{"compound": "ZrMo3S8", "space_group": "Imm2, #44", "method": "GFN1-xTB (tight binding)", "remark": "doubtful: it relaxed to a cell whose proportions differ from the given one's by over 8%", "volume of the conventional unit cell (Z = 2) [Å³]": 448.3}
{"compound": "N2H8AtCl", "space_group": "F-43m, #216", "method": "MS1", "conventional cell volume (48 atoms) [Å³]": 595.4, "volume per atom [Å³]": 12.40}
{"compound": "WB2", "space_group": "R-3m", "method": "r²SCAN+SOC", "unit-cell volume (hexagonal axes) [Å³]": 85.81, "number of atoms in the cell": 9}
{"compound": "Cd3Hf2O7", "space_group": "Cmc2_1, #36", "method": "HSE06", "cell volume V [Å³]": 621.1, "number of formula units Z": 4}
{"compound": "Cs2SBr3I3", "space_group": "R3m, #160", "method": "SevenNet-l3i5 (machine-learned potential)", "volume of the conventional unit cell (hexagonal axes, Z = 3) [Å³]": 1153}
{"compound": "Mn2Ti3Sn(PO4)6", "space_group": "R3", "method": "HSE06", "unit-cell volume (hexagonal axes) [Å³]": 1363, "number of atoms in the cell": 108}
{"compound": "Fe7Pt", "space_group": "Cmmm, #65", "method": "EAM (force field)", "cell volume V (Z = 2) [Å³]": 189.2}
{"compound": "ZrSiSe", "space_group": "P4/nmm, #129", "method": "SCAN+rVV10", "volume of the conventional unit cell (6 atoms) [Å³]": 112.4}
{"compound": "V2WMn", "space_group": "F-43m, #216", "method": "r2SCAN", "unit cell volume [Å³]": 213.3, "number of atoms in the cell": 16}
{"compound": "Xe", "space_group": "Fmmm, #69", "method": "rev-vdW-DF2", "conventional cell volume [Å³]": 529.5, "number of atoms in the cell": 8}
{"compound": "K2CuGa3Se6", "space_group": "C2/c, #15", "method": "AM05", "cell volume (96 atoms) [Å³]": 2536}
{"compound": "Hg4Zn2Se3Te2S", "space_group": "Cm, #8", "method": "PBEsol", "conventional cell volume (Z = 4) [Å³]": 1339, "volume per atom [Å³]": 27.89}
{"compound": "ordered CsBr0.5Cl0.5", "space_group": "Fm-3m, #225", "method": "r2SCAN", "volume of the conventional unit cell (16 atoms) [Å³]": 609.0}
{"compound": "CsK4GeO4(NH2)", "space_group": "C2", "method": "r2SCAN", "volume of the conventional unit cell (26 atoms) [Å³]": 445.1}
{"compound": "In2TeS", "space_group": "Fmmm", "method": "MACE-MPA-0 (machine-learned potential)", "unit-cell volume [Å³]": 997.6, "number of formula units Z": 8, "volume per atom [Å³]": 31.18}
{"compound": "tetragonal BaTiO3", "space_group": "P4mm", "method": "PBEsol+U", "conventional cell volume [Å³]": 63.80, "number of formula units Z": 1}
{"compound": "Li2NaInCl6", "space_group": "R3", "method": "optB88-vdW", "volume of the unit cell (hexagonal axes, 30 atoms) [Å³]": 665.4}
{"compound": "La2Au2S5O", "space_group": "P1", "method": "optB88-vdW", "conventional cell volume (10 atoms) [Å³]": 228.8}
{"compound": "Ru2Ni5Ge2Si2", "space_group": "P3m1", "method": "MACE-MPA-0 (machine-learned potential)", "cell volume V [Å³]": 141.8, "number of atoms in the cell": 11}
{"compound": "Pd72CuSi23", "space_group": "P1, #1", "method": "r2SCAN", "volume of the unit cell [Å³]": 1392, "number of atoms in the cell": 96}
{"compound": "α-P3N5", "space_group": "C2/c, #15", "method": "r2SCAN", "cell volume V [Å³]": 394.2, "number of atoms in the cell": 32, "volume per atom [Å³]": 12.32}
{"compound": "In2Bi2Se5", "space_group": "P-3m1, #164", "method": "LDA", "unit cell volume [Å³]": 231.5, "number of formula units Z": 1, "volume per atom [Å³]": 25.72}
{"compound": "SrGeN2", "space_group": "I-42d, #122", "method": "revM06", "cell volume V [Å³]": 228.4, "number of atoms in the cell": 16}
{"compound": "Hf2AsP", "space_group": "R3m, #160", "method": "PBEsol", "cell volume (hexagonal axes) [Å³]": 219.6, "number of formula units Z": 3}
{"compound": "Ta4WMoCu2", "space_group": "Amm2, #38", "method": "PBEsol", "volume of the unit cell [Å³]": 250.0, "number of formula units Z": 2, "volume per atom [Å³]": 15.63}
{"compound": "Yb2Ti2O7", "space_group": "Fd-3m, #227", "method": "SCAN", "cell volume (88 atoms) [Å³]": 997.9}
{"compound": "In4Sn2Bi", "space_group": "I4/mmm, #139", "method": "PBEsol", "cell volume V [Å³]": 375.8, "number of atoms in the cell": 14, "volume per atom [Å³]": 26.84}
{"compound": "Pb4Sn3Se7", "space_group": "R3m, #160", "method": "LDA", "volume of the conventional unit cell (hexagonal axes) [Å³]": 1123, "number of atoms in the cell": 42, "volume per atom [Å³]": 26.75}
{"compound": "NbOsSb", "space_group": "F-43m, #216", "method": "r2SCAN", "unit cell volume [Å³]": 238.3, "number of formula units Z": 4, "volume per atom [Å³]": 19.86}
{"compound": "AlSiCN", "space_group": "P3m1, #156", "method": "PBEsol", "volume of the conventional unit cell [Å³]": 41.71, "number of atoms in the cell": 4}
{"compound": "ZnAlSbTe", "space_group": "Pca2_1, #29", "method": "PBEsol", "cell volume V (16 atoms) [Å³]": 456.2, "volume per atom [Å³]": 28.51}
{"compound": "LuFe2B6", "space_group": "Immm, #71", "method": "r2SCAN", "cell volume V [Å³]": 156.6, "number of atoms in the cell": 18}